Computed values

DFT (r2SCAN) gives trigonal CaZrSO6 (space group P312) a cell volume of 108.9 Å³, a number of formula units Z of 1 and a volume per atom of 12.09 Å³. DFT (r2SCAN) gives AlNbO4 (space group P21) a volume of the conventional unit cell of 117.7 Å³, a number of formula units Z of 2 and a volume per atom of 9.810 Å³.